Formula, Space group, Theory, Share of polar phonons in the pure crystal's scattering of holes at 600 K [%], Ratio of the best axis's peak power factor with holes at 600 K by AMSET to the worst axis's at that doping, Peak power factor with holes at 600 K by AMSET along the best axis [μW/(cm K²)], Conductivity with 10¹⁹ holes per cm³ at 600 K by AMSET [S/cm], Mobility with 10¹⁹ holes per cm³ at 600 K by AMSET [cm²/(V s)]
Li2SiS3, Cmc21, "AMSET without the carriers' screening of phonons (r²SCAN's bands fitted to HSE06's, with spin-orbit coupling)", 88, 2.5, 10.3, 5, 3